monoclinic Hf2V5Ni3 (P2_1/m); r2SCAN meta-GGA; density 9.29 g/cm³; energy above competing phases 34 meV/atom; cohesive energy 5.24 eV/atom; states at Fermi level 0.80 per eV per atom
triclinic MgIn3Ga (P-1); r2SCAN meta-GGA; absorption of a small sphere in water (400 to 700 nm) 5.0 μm²/μm³; absorption of a small sphere in water (700 to 1350 nm) 1.4 μm²/μm³